Simulation summary

MoPd3 (space group R-3m) (+6.75% shear strain between [1-100] and [11-20]) was studied in r2SCAN+rVV10, where its average DOS within approximately ±0.2 eV of the Fermi level equals 0.912 states/eV per atom, its avg. Fermi velocity v_F equals 4.321 10⁵ m/s, its strain energy per atom equals 9.573 meV atom⁻¹ and its tangential stress equals 3.461 GPa.
Within LDA, TiTaC2 (space group Pmmn) is found to have an average DOS within approximately ±0.2 eV of the Fermi level of 0.293 states/eV per atom.